Within r2SCAN, CoAgAl$_2$ (space group No. 123) is found to have a largest spin moment within a sphere of 0.82 μB.
Within r2SCAN+U, CsNpWO6 (space group Imma) is found to have a largest spin moment within a sphere of 1.82 μB and a best other order less best altermagnet of -2.1 meV per magnetic atom.
ScCr$_2$B$_4$ (space group No. 71) was studied in r2SCAN, where its largest spin moment within a sphere equals 2.11 μB.
CoRh2Pd (space group R3m) was studied in r2SCAN, where its largest spin moment within a sphere equals 2.23 μB.